DFT results

Crystal & Space group & System & Method & Remark & Result \\
\hline
YGaAl & C2/m & - & DFT-r2SCAN & - & EFG tensor eigenvalue Vzz for Y -1.16 ×10²¹ V/m²; asymmetry parameter of the electric field gradient at Y 0.27; EFG tensor eigenvalue Vzz for Ga 5.79 ×10²¹ V/m²; asymmetry parameter of the electric field gradient at Ga 0.10; size of the Ga NMR quadrupolar coupling CQ 23.9 MHz; frequency of the uppermost Ga NQR line 12.0 MHz \\
BaSnGe & P2/c & - & DFT-PBEsol & - & density of electronic states g(E) within roughly 0.4 eV on either side of the Fermi level 0.212 states/eV per atom \\
MnPd₂Al₄ & R3̄m & - & PBEsol+DMFT & - & maximum long-time d-shell magnetic moment in the paramagnetic phase 2.113 μ_B; highest instantaneous on-site magnetic moment of the d electrons 2.663 μ_B \\
Ra₂Os₇O₁₈ & P1̄ & - & DFT-r2SCAN & - & shortest Os–O distance 1.80 Å; shortest Ra–O distance 2.76 Å \\
Rh₅ZnIn₄ & P4/mmm & - & DFT-r2SCAN & - & density of states at the Fermi energy 0.24 per eV per atom \\
VPd14Sn & P4/mmm & - & DFT-r2SCAN & - & plasma energy ħω_p 3.81 eV; √⟨v_F²⟩ 2.78 ×10⁵ m/s; ρ0λ product 11.0 ×10⁻¹⁶ Ω m²; ωp,min 3.22 eV; ωp,max 4.07 eV; figure of merit ρλ along the optimal transport axis 9.88 ×10⁻¹⁶ Ω m² \\
WPt₉In₂ & P4/mmm & - & DFT-r2SCAN & - & average QTAIM charge of W 1.46 e; average QTAIM charge of Pt -0.41 e; average QTAIM charge of In 1.11 e \\
Sc₂Mo & I4/mmm & wavelength: 633, thickness: 10 & PBEsol, for the best-conducting or the mean polarisation & above a zero of ε1 at 3.09 eV that is too damped to count & lowest plasmon energy (best-conducting or mean polarization) 11.53 eV \\